DFT results

Mn1 O12 Sb4 [P1, No. 1]
functional: r²SCAN+U
electron effective mass m*: 5.30 m_e

V1−xFex (x = 0.5) [Im-3m, No. 229], random solid solution
functional: r2SCAN
V/N: 12.3 Å³/atom

Ta2N [P-31m], at 300 K
functional: r2SCAN
remark: metallic, and in good metals electrons carry most of the heat; the lattice part leaves out scattering by electrons, so may be too high
electronic heat conductivity λ_e at 300 K by the Wiedemann–Franz–Lorenz law: 25 W/m·K
phononic part of the thermal conductivity: 37 W/m·K
lattice thermal conductivity without isotope scattering: 37 W/m·K
κ_lat (grain size 100 nm): 19 W/m·K
phonon thermal diffusivity: 14 mm²/s
C_V: 2.55 MJ/(m³ K)
heat-capacity-weighted phonon–phonon linewidth in per cent of frequency: 0.13
expt.: Ta2N (P63/mmc): thermal conductivity 10 W/(m K) (300 K, bulk material)

Cu6 F12 Rh1 [R-3, No. 148]
functional: r²SCAN+U
saturation magnetization: 0.16 T
spin polarization at E_F: -100 %

Hf1 Mo1 Si6 Ti1 [P2, No. 3]
functional: r2SCAN
density of states within about 0.2 eV of the Fermi energy: 0.248 states/eV per atom

Ge1 K1 Te3 Tl1 [P-1, No. 2]
functional: r²SCAN+rVV10
V/N: 35.4 Å³/atom

Ge1 Sc4 Se8 Sn1 [R3m, No. 160]
functional: PBEsol
hole conductivity effective mass (directional harmonic mean): 0.743 m_e

Co7(HPO4)4(PO4)2 [P-1]
functional: r²SCAN+U
highest spin moment in any atom-centred sphere: 2.65 μ_B

Bi1 C2 Na1 O6 [C2/c, No. 15]
functional: r2SCAN
electron effective mass m*: 2.70 m_e

S4 Sn1 Zn2 [I-42m, No. 121]
functional: r²SCAN + spin-orbit coupling
r²SCAN bandgap including SOC: 2.17 eV

ZrSi2C3 [I-4m2]
functional: PET-OMAD-S (machine-learned potential)
remark: doubtful: the cell is unstable against strain in DFT
K_0: 181 GPa

Au3 Mg4 Pt1 [P4/mmm, No. 123]
functional: r2SCAN
σ_abs/V for a small spherical nanoparticle in water at λ = 400–700 nm: 12 μm²/μm³
σ_abs/V for a small spherical nanoparticle in water at λ = 700–1350 nm: 2.1 μm²/μm³